Simulation summary

At the r2SCAN+rVV10 level, Cs2InAsCl6 (Fm-3m) (gap: own, wavelength: 589, thickness: 500) shows a calculated optical absorption edge minus bandgap of 0.12 eV, a calculated Kane parameter E_p for the transition across the lowest direct bandgap of 9.71 eV, a spread in the absorption edge across light polarizations of 0.00 eV, an abs. coeff. (589 nm) of 31.31 per μm, a theoretical maximum solar cell efficiency for a film 500 nm thick of 2.4 % and a refractive index at 589 nm of 2.57.